ordered Mg0.5Hg0.5S [R3m], pressure: 1 GPa | r2SCAN | lowest zone-center optical phonon frequency (negative if imaginary) 43.36 1/cm | mean phonon thermal conductivity κ_ph at a temperature of 300 K 3.027 W/(m K) | basal-plane (⊥ c) lattice thermal conductivity at T = 300 K 3.926 W/(m K) | lattice thermal conductivity κ_L along c at 300 K 1.230 W/(m K) | κ_l,avg (300 K, no isotope scattering) 3.074 W/(m K)
SrNiF5 [P212121] | HSE06 | maximum absolute site-projected moment within Ni spheres 0.86 Bohr magnetons
ScPdCu [I4mm] | r2SCAN | unscreened Drude plasma frequency ħω_p 4.62 eV | lowest volume plasmon energy E_p 10.55 eV | α_s (opaque sample) 48 % | light transmittance τ_v of a 10 nm layer 42 % | bandwidth of hyperbolic dispersion 0.00 eV | interband ε_2 averaged over 800–2500 nm 28
Ag2B2Se3S [C2], p-type carriers | HSE06 + SOC | Seebeck coefficient α for a doping density of 1e+18/cm³ at 900 K 769 uV/K | Seebeck coefficient α for a doping density of 1e+19/cm³ at 900 K 571 uV/K | Seebeck coefficient α for a doping density of 1e+20/cm³ at 900 K 376 uV/K | Seebeck coefficient α for a doping density of 1e+21/cm³ at 900 K 194 uV/K
Sc2Ni2BiSb [Pm] | r2SCAN | stiffness coefficient c44 64.2 GPa | stiffness coefficient c55 63.9 GPa | stiffness coefficient c66 72.4 GPa | stiffness coefficient c15 -0.2 GPa | stiffness coefficient c25 0.0 GPa | stiffness coefficient c35 0.0 GPa
Cs2HfCl4Br2 [C2/m], under biaxial strain of +3% in the (100) plane | r2SCAN | lowest zone-center optical phonon frequency (negative if imaginary) 31.97 1/cm | orientationally averaged electronic relative permittivity ε_r,∞ 2.850 | static refractive index n(0) averaged over directions 1.688
Sc2CoSi2 [C2/m] | r2SCAN | DOS at the Fermi level 0.54 per eV per atom
NdYBr5 [P21/m] | HSE06 (remark: 4f levels left out) | calculated smallest direct band-gap energy E_g,dir 1.08 eV
Ca6PdAu5 [Cmmm] | r2SCAN | formation enthalpy -0.79 eV/atom
stannite-type Cu2CdGeTe4, under biaxial strain of +2.4% in the (001) plane | LDA | V/N 27.7 Å³ per atom
InGaNAs [R3m], under biaxial strain of -3% in the (0001) plane | r2SCAN | lattice parameter a 3.626 Å | c 38.45 Å | calculated density 6.222 g/cm3 | avg. NN distance r_NN 2.176 Å | shortest In nearest-neighbour distance 2.147 Å | distance from indium to the furthest atom in its first coordination sphere 2.192 Å
Mn2AlSi [Pmmm] | r2SCAN | d(log moment)/d(log volume) 1.13 | bulk modulus B 114 GPa
Li2TiTeO6 [Pnn2] | r2SCAN | formation enthalpy -2.19 eV/atom
TlCu6O8I [Fm-3m] | r2SCAN | Bader volume averaged over Tl sites 13.8 Å^3 | Bader volume averaged over Cu sites 10.1 Å^3 | Bader volume averaged over I sites 35.5 Å^3 | Bader volume averaged over O sites 10.9 Å^3
gold(I) fluoride [P21/m] | r2SCAN+rVV10 | stiffness coefficient c46 -24.8 GPa
ZrVInC [P-3m1] | PET-OMAD-S (machine-learned potential) | formation enthalpy -0.55 eV/atom